Simulation summary

According to HSE06, LaBa<sub>2</sub>F<sub>7</sub> [P6<sub>3</sub>/mmc, no. 194] has a calculated bandgap energy of 8.21 eV.

At the r²SCAN level, PrTlTe<sub>2</sub> [R-3m, no. 166] shows a cell volume per atom of 37.3 Å³/atom.

At the PBEsol level, Zn<sub>2</sub>BeS<sub>2</sub>Se [P3m1, no. 156] (biaxial ε<sub>∥</sub> = +3%, (0001) plane) (remark: doubtful) shows a Tr(κ<sub>L</sub>)/3 at 300 K of 6.298 W m-1 K-1, a phonon thermal conductivity perpendicular to the c-axis at 300 K of 6.562 W m-1 K-1, a c-axis κ<sub>lat</sub> at 300 K of 5.771 W m-1 K-1 and a directionally averaged lattice thermal conductivity at 300 K without isotope scattering of 6.492 W m-1 K-1.

According to PBEsol, half-Heusler NiMgSb [F-43m, no. 216] has an elastic tensor component C<sub>44</sub> of 46.98 GPa, a Poisson's ratio from the Hill-averaged bulk and shear moduli of 0.279, a speed of sound (longitudinal, polycrystalline) of 5.019 km s⁻¹, a transverse wave speed c<sub>T</sub> in a polycrystalline solid of 2.779 km s⁻¹ and a Θ<sub>D</sub> (elastic) of 351.0 K.

At the WC level, TaNb2 [Fd-3m] shows a lowest zone-centre optic mode frequency (negative when imaginary) of 128.5 cm^-1.

According to r²SCAN, Sn<sub>4</sub>PbNi<sub>3</sub>Cs [P3m1, no. 156] has a calculated bandgap energy of 0.00 eV.

At the r²SCAN level, YCs<sub>3</sub>F<sub>6</sub> [Fm-3m, no. 225] shows a magnetic moment of 0.00 μ_B/atom.

At the r²SCAN level, OsCaSi<sub>3</sub> [I4mm, no. 107] shows a crystal density of 6.01 g/cm³, a formation energy ΔE<sub>cp</sub> relative to the most competing phases of 113 meV atom⁻¹, a crystal binding energy relative to isolated atoms of 5.25 eV/atom and a density of states at the Fermi level of 0.34 per eV per atom.